At the r2SCAN level, Au2 Ba1 Zn1 [R-3m] shows a shear modulus μ of 22.4 GPa, a Young's modulus E of 59.4 GPa, a Poisson's coefficient ν of 0.33, a density of 9.75 g/cm3, a bulk modulus of 56.2 GPa and a universal anisotropy index A^U of 0.24.
At the HSE06 level, a N-for-O substitution in rooseveltite (BiAsO4) (4e site (0.36, 0.6, 0.03)) shows a (+/0) thermodynamic transition level above the valence band edge of 0.92 eV, a (+/0) thermodynamic transition level below the conduction band edge of 3.90 eV, a (0/−) thermodynamic transition level above the valence band edge of 1.48 eV and a (0/−) thermodynamic transition level below the conduction band edge of 3.34 eV.
According to r2SCAN+U+rVV10, Br4 Mn1 Rb2 [I4/mmm] has an electric field gradient (EFG) Vzz at rubidium nuclei of -1.03 ×10²¹ V/m², an electric field gradient asymmetry η at the rubidium nucleus of 0.00, a magnitude of CQ(Rb) of 3.32 MHz, a highest nuclear quadrupole resonance frequency of rubidium of 1.66 MHz, an electric field gradient (EFG) Vzz at manganese nuclei of -1.28 ×10²¹ V/m² and an electric field gradient asymmetry η at the manganese nucleus of 0.00.
At the HSE06 + spin-orbit coupling level, valence-band holes in Li1 Se2 Y1 [R-3m] shows a max. power factor/τ (Seebeck magnitude ≥ 100 μV/K, T = 300 K) of 6.7 ×10¹⁰ W/(m K² s).
At the HLE16 level, Cs1 K1 Li4 Rb2 Te4 [I4mm] (-0.75% equibiaxial strain in (001)) shows a direction-averaged optical dielectric constant of 3.562, a long-wavelength refractive index n∞ averaged over polarisation directions of 1.887 and a Δn (ne − no) of -0.074.
According to HSE06, Rb2GaF5 [P4/mmm] has a computed band-gap energy of 7.8 eV.
According to DD-r2SCANH+SOC, In2GaAl2As5 [I-4m2] has a computed band-gap energy of 1.3 eV.
According to HSE06, F2 H2 Mg1 Rb2 [I4/mmm] has a computed band-gap energy of 4.6 eV.